crystal & space group & system & functional & thermopower S with 1e+18 carriers/cm³ at 900 K [uV/K] & thermopower S with 1e+19 carriers/cm³ at 900 K [uV/K] & thermopower S with 1e+20 carriers/cm³ at 900 K [uV/K] & thermopower S with 1e+21 carriers/cm³ at 900 K [uV/K] \\
\hline
F1 In1 Mo1 O4 & C2/m & mobile electrons & HSE06 with spin–orbit coupling & -773 & -575 & -376 & -175 \\